First-principles data

Ba2Mn2TiSi2O9(PO4) in P-1 by r2SCAN+U => single-crystal elastic constant C45 -0.7 GPa, single-crystal elastic constant C46 6.9 GPa, single-crystal elastic constant C56 10.2 GPa
Pb2NbO2(SeO3)2Cl in P21, #4 by r²SCAN => single-crystal elastic constant C44 25.2 GPa, single-crystal elastic constant C55 24.2 GPa, single-crystal elastic constant C66 28.9 GPa, single-crystal elastic constant C15 6.7 GPa, single-crystal elastic constant C25 5.4 GPa, single-crystal elastic constant C35 -3.3 GPa